* CeTi2O6 (P-31m, trigonal): PBEsol unit-cell volume 107.7 Å³, number of formula units Z 1
* zinc-blende CdS: rSCAN unit-cell volume 201.6 Å³, number of formula units Z 4
* Cd3Y3PtCu2 (P-62m, hexagonal): r2SCAN unit-cell volume 192.0 Å³, number of formula units Z 1, volume per atom 21.34 Å³
* YNi3Si2 (P6/mmm, hexagonal): PBE unit-cell volume 84.48 Å³, number of formula units Z 1
* Li2TeIBr5 (Cm): rVV10 unit-cell volume (18 atoms) 523.2 Å³, volume per atom 29.07 Å³
* CdPSeS2 (C2/m, monoclinic): r²SCAN+D3(BJ) unit-cell volume 465.6 Å³, number of formula units Z 4
* V3WCo4Ge4 (Pm, monoclinic): r²SCAN+rVV10 unit-cell volume 151.3 Å³, number of formula units Z 1
* Sr7V4Te12O41 (P-1, triclinic): r2SCAN unit-cell volume (Z = 1) 1021 Å³, volume per atom 15.96 Å³
* Cd24Be5SnSe30 (C2, monoclinic): HSEsol unit-cell volume 3091 Å³, number of formula units Z 2, volume per atom 25.76 Å³
* MgZnAl4O8 (R-3m, rhombohedral): r2SCAN unit-cell volume (hexagonal axes, 168 atoms) 1584 Å³, volume per atom 9.430 Å³
* HgZnSTe (P3m1): LDA unit-cell volume 103.8 Å³, number of formula units Z 1, volume per atom 25.94 Å³
* Ag2NiSn (Fm-3m, cubic): PBE unit-cell volume (16 atoms) 277.5 Å³, volume per atom 17.34 Å³